cubic Ag1 Au2 Sn1 (space group F-43m) | MACE-MPA-0 (machine-learned potential) | unit cell volume (16 atoms) 314.4 Å³
HgSn3 (space group P63/mmc) | DFT (PBEsol) | unit cell volume 204.4 Å³ | number of formula units Z 2